First-principles data

Task: estimate the r2SCAN+rVV10 result for CuZn(110) on TaN(11−20) (ε-TaN structure).
Answer: work of separation (WoS) 1.70 J/m², work of adhesion (lesser of the work of separation and twice the metal surface energy) 1.70 J/m², contact angle 86.8 deg and interlayer distance at the interface 1.95 Å

Task: estimate the r2SCAN+rVV10 result for Rb₂O(110) with a ZrRh₃(110) overlayer, coincidence cell 2 (remark: this method failed a lab check: work of separation).
Answer: work of interfacial separation 1.64 J/m²

Q: What does DFT-r2SCAN give for CuZnF4 (C2/c) (at 300 K)?
A: The median mean free path Λ of thermal energy carriers is 9.1 nm, the median speed of heat-carrying phonons is 2.2 km/s and the κ-weighted median phonon relaxation time is 4.0 ps.

Q: What does r2SCAN+rVV10 give for PtLaBaTe₃ (#63)?
A: The density of states at the Fermi energy is 0.50 per eV per atom.

Q: What does DFT-HSE06 give for LaCeS2F2 (P4mm)?
A: The calculated band gap is 2.17 eV.

Task: estimate the DFT-r2SCAN result for NbScN₂ (#194).
Answer: elastic shear modulus 203 GPa, E 491 GPa, Poisson ratio (ν) 0.21, density 6.38 g/cc, incompressibility K 279 GPa and universal elastic anisotropy index 0.01

Q: What does DFT-PBEsol give for BaLaO2Cl (P4mm) (remark: without LO-TO splitting)?
A: The highest Γ-point phonon frequency is 395 cm⁻¹.

Q: What does r2SCAN+U+rVV10 give for CrV16O41 (Pmm2)?
A: The main component Vzz of the EFG tensor at Cr is -6.95 ×10²¹ V/m², the quadrupole asymmetry parameter for chromium is 0.73, the magnitude of the Cr quadrupole coupling constant is 25.2 MHz and the Cr NQR frequency ν_NQR (highest line) is 13.7 MHz.

Q: What does r2SCAN+rVV10 give for AuInS2 (Ibam)?
A: The in-plane electron mass is 0.41 m₀, the electron effective mass for density of states calculations is 0.61 m₀, the effective conduction band density of states (300 K) is 1.2e+19 cm^-3, the energy of the next conduction band above the lowest one is 0.11 eV, the effective mass of a hole (m*h) is 0.53 m₀ and the hole mass mh along the layers is 0.50 m₀.

Task: estimate the r2SCAN+rVV10 result for InF₃(0001) with a hexagonal Co(0001) overlayer (remark: this method failed a lab check: work of separation).
Answer: work of interfacial separation 0.833 J/m²

Q: What does HSE06+SOC give for electrons in columbite-type V₂MgO₆?
A: The maximum PF/τ at room temperature is 9.7 ×10¹⁰ W/(m K² s), the maximum PF/τ at 600 K is 14 ×10¹⁰ W/(m K² s) and the maximum PF/τ at 900 K is 13 ×10¹⁰ W/(m K² s).

Task: estimate the MACE-MPA-0 (machine-learned potential) result for WHf₄CN₄ (#107).
Answer: GH 140.1 GPa, polycrystalline Young's modulus (Hill) 364.3 GPa, elastic stiffness constant C11 518.6 GPa, elastic stiffness constant C12 222.1 GPa, elastic stiffness constant C13 184.2 GPa and elastic stiffness constant C33 513.5 GPa